* V2WNi (P4/mmm): PBEsol cell volume 52.07 Å³, number of formula units Z 1, volume per atom 13.02 Å³
* TaSiTe (P4/nmm): r2SCAN+rVV10 cell volume 125.9 Å³, number of formula units Z 2
* AlBN2 (P-6m2): PBE+D3(BJ) cell volume (Z = 1) 48.64 Å³, volume per atom 12.16 Å³
* Ba2LaBiO6 (C2/m): HSE06 cell volume (20 atoms) 337.4 Å³
* ordered Hf0.75Zr0.25O2 (P1): MACE-MPA-0 (machine-learned potential) cell volume 136.8 Å³, number of atoms in the cell 12, volume per atom 11.40 Å³
* Li2HgSiSe2Te2 (Fmm2): PBEsol cell volume 847.3 Å³, number of atoms in the cell 32
* BaTiSn2O6 (P4mm): PBEsol cell volume (10 atoms) 131.3 Å³
* CdTe (P63mc): PBEsol cell volume 548.8 Å³, number of atoms in the cell 16
* CuPt2S4 (P2/m): r2SCAN cell volume 250.7 Å³, number of atoms in the cell 14
* Tm2Te2Se (R-3m): r2SCAN cell volume (hexagonal axes, 15 atoms) 478.2 Å³
* Li2SrZrF8 (I-4): r2SCAN cell volume 292.3 Å³, number of atoms in the cell 24
* SnMoSe5 (P1): r2SCAN+rVV10 cell volume 1389 Å³, number of atoms in the cell 56
* Mo3W3Al8 (Amm2): PBEsol cell volume 423.1 Å³, number of formula units Z 2
* Ti2ZrC (P63/mmc): PET-OMat-S (machine-learned potential) cell volume 125.7 Å³, number of atoms in the cell 8
* CaMg30NbO32 (P4/mmm): r2SCAN cell volume 613.1 Å³, number of formula units Z 1
* ScCu4Ga (F-43m): rev-vdW-DF2 cell volume (24 atoms) 331.0 Å³